With MACE-MPA-0 (machine-learned potential), we obtain for NaSr3BiO6 (R-3c, no. 167) a volume of the conventional unit cell (hexagonal axes, Z = 6) of 1047 Å³ and a volume per atom of 15.87 Å³.
With PET-OMat-S (machine-learned potential), we obtain for CeYNi2Bi2 (P-4m2, no. 115) a volume of the conventional unit cell (6 atoms) of 140.4 Å³.
Calculations on ZrTiO4 (Pnnm) with r2SCAN+rVV10 yield a volume of the conventional unit cell (24 atoms) of 306.2 Å³.
Calculations on CdGa4P4Te (R3m, no. 160) with r2SCAN+D3(BJ)-ATM yield a volume of the conventional unit cell (hexagonal axes) of 670.2 Å³ and a number of formula units Z of 3.
Calculations on ScIr5 (Cmmm, no. 65) with r2SCAN yield a volume of the conventional unit cell (12 atoms) of 177.7 Å³ and a volume per atom of 14.81 Å³.
With PET-OMat-S (machine-learned potential), we obtain for YInAl2 (P4/mmm, no. 123) a volume of the conventional unit cell (Z = 1) of 85.35 Å³.
With PBEsol, we obtain for AlBP2 (R3m, no. 160) a volume of the conventional unit cell (hexagonal axes, 12 atoms) of 190.0 Å³.
With LDA, we obtain for Cu4P (I4/m, no. 87) a volume of the conventional unit cell of 111.9 Å³ and a number of formula units Z of 2.
With PBE, we obtain for ordered In0.5Ga0.5As0.5Sb0.5 (Pmm2, no. 25) a volume of the conventional unit cell of 238.9 Å³, a number of atoms in the cell of 8 and a volume per atom of 29.86 Å³.
Calculations on HfSeS2 (P2_1/m, no. 11) with r2SCAN+D4 yield a volume of the conventional unit cell (Z = 2) of 171.9 Å³.
Calculations on Ti3N4 (R-3m) with PET-OMAD-S (machine-learned potential) yield a volume of the conventional unit cell (hexagonal axes, Z = 3) of 204.0 Å³.
Calculations on Li3Ga2 (R-3m) with PET-OMAD-S (machine-learned potential) yield a volume of the conventional unit cell (hexagonal axes, Z = 3) of 220.0 Å³ and a volume per atom of 14.67 Å³.